Calculated properties

We ran r2SCAN+rVV10 on the PtTe₂/Mo₀.₅W₀.₅Se₂ vdW heterojunction and found that its binding energy is 15.85 meV/Å², its spacing is 3.651 Å and its interface dipole is 0.017 eV.

When ordered Hf₀.₂₅Zr₀.₇₅Si₂ (Pm) is calculated with r2SCAN+D3(BJ)-ATM (remark: doubtful: it includes the strain energy of another functional's geometry), the energy relative to the Cm order is 0.007 meV/atom.